With HSE06, we obtain for La-site Nb (NbLa) in glassy La0.1818Si0.1818O0.6364 (average over sites) (remark: this method missed its lab check; a learned potential made the glass) a vertical charge transition level above the VBM, charge 0 to +1 of 2.60 eV, a vertical trap depth below the conduction band edge for q = 0 → +1 of 3.23 eV, a vertical charge transition level above the VBM, charge -1 to 0 of 3.46 eV and a vertical trap depth below the conduction band edge for q = -1 → 0 of 2.37 eV.
With r²SCAN+U, we obtain for Cu2MoO4 [I-42d] a shear modulus μ of 13 GPa and an E of 37 GPa.
With r²SCAN+rVV10 with HSE06 band edges, we obtain for orthorhombic CaSO4(001) grown on hexagonal ZnO(10-10) a VBM of CaSO4 relative to ZnO of -1.73 eV and a CBM of CaSO4 relative to ZnO of 3.97 eV.
Calculations on Mg3ZnAl [C2/m] with r2SCAN yield a magnitude of C_Q(Al) of 1.36 MHz and a max. NQR freq. (Al) of 0.366 MHz.
With r2SCAN, we obtain for Cu12Ga3Ge [Fmm2] (ε_biax = -0.5% in the (100) plane) a near-Fermi-level density of states (DOS, window half-width ≈ 0.4 eV) of 0.287 states/eV per atom, an energy relative to the unstrained structure of 0.676 meV atom⁻¹ and an average in-plane stress (tensile positive) of -1.447 GPa.
With r²SCAN+D3(BJ), we obtain for Mg2AsPS6 [R3] a bulk modulus K of 31 GPa.
With r²SCAN+rVV10, we obtain for SrTeSe2 [Cmc2_1] an E(VB) − E(VB−1) of 0.67 eV.
With r2SCAN, we obtain for Y3IrGa3 [C2/m] a magnetic moment per atom of 0.00 Bohr magnetons per atom.
With r²SCAN+rVV10, we obtain for MgAl2S4 [R-3m] (600 K) a lattice thermal conductivity (κ_l) along [100] of 11 W/m·K, a κ_lat (b axis) of 11 W/m·K and a κ_ph ∥ c of 2.0 W/m·K.
Calculations on Rb2PdF5 [P4/mmm] (ε_biax = -1.2% in the (100) plane) with PBEsol (remark: without LO-TO splitting) yield a top zone-centre optical mode of 547 cm⁻¹.
Calculations on MnAl [Pmma] with r2SCAN yield a plasma frequency of 2.28 eV, an RMS Fermi velocity of 2.76 ×10⁵ m/s, a ρ_0 × λ of 28.4 ×10⁻¹⁶ Ω m², an ω_p,min of 2.24 eV, a largest principal plasma frequency of 2.35 eV and an electrical resistivity times electron mean free path (ρ·λ) for transport along the best axis of 27.6 ×10⁻¹⁶ Ω m².
Calculations on MgO [P6_3/mmc] with r2SCAN yield a vibrational free energy F_vib at T = 50 K of 74 meV atom⁻¹, a vibrational free energy F_vib at T = 100 K of 74 meV atom⁻¹, a vibrational free energy F_vib at T = 200 K of 69 meV atom⁻¹, a vibrational free energy F_vib at T = 298 K of 59 meV atom⁻¹, a vibrational free energy F_vib at T = 600 K of -9 meV atom⁻¹ and a vibrational free energy F_vib at T = 1000 K of -154 meV atom⁻¹.
With LDA, we obtain for CO2-III [Cmce] (at 2 GPa) a wavenumber of the lowest-lying optical phonon at the Brillouin zone centre (negative if imaginary) of 89.17 cm⁻¹.
With r2SCAN, we obtain for RbMgInF6 [Imma] an average QTAIM charge of Rb of 0.94 e, an average QTAIM charge of Mg of 1.79 e, an average QTAIM charge of In of 2.20 e and an average QTAIM charge of F of -0.82 e.
With r2SCAN, we obtain for β-Zn2P2O7 [C2/m] a m_e* of 0.44 m0.
With HSE06, we obtain for InGa2AlO6 [C2/c] an E_form of -2.14 eV/atom.